Simulation summary

cubic zinc selenide by a learned potential, quasi-harmonic to first order, on a structure that the potential relaxed and DFT didn't => coefficient of linear thermal expansion parallel to c at 300 K (machine learning force field) 6.8 ppm/K [expt.: linear thermal expansion coefficient 7.6 10⁻⁶/K (300 K)]